Formula	Symmetry	Theory	Reflectance (λ = 450 nm) [%]	Reflectance (λ = 550 nm) [%]	Reflectance (λ = 633 nm) [%]	Reflectance (λ = 650 nm) [%]
ZrHfAs2	P6_3mc, #186	r2SCAN	38	47	54	54
Ga4ZnRh	I4/mcm, #140	r2SCAN	55	53	56	59
AgZr2C	R-3m, #166	r2SCAN	38	32	48	51
Sn6ScLa	P4/mmm, #123	r2SCAN	68	72	73	73
Al2AgLaSi	Imm2, #44	r2SCAN	54	51	49	51
TiRhIrGe	I-4m2	r2SCAN	54	52	54	54
Sr2Au3InGe4	P-4m2	r2SCAN	50	52	52	52
SnPt2SrSb	P2_1/m, #11	r2SCAN	37	56	60	60
BiLa3	Pm-3m, #221	r2SCAN+rVV10	42	56	67	67
Au2Pt2Ca5	Cmce, #64	r2SCAN	38	54	55	55
In2TcTh6	P-62m, #189	r2SCAN	63	67	69	70
RhPdO2 delafossite	-	r2SCAN	35	34	38	38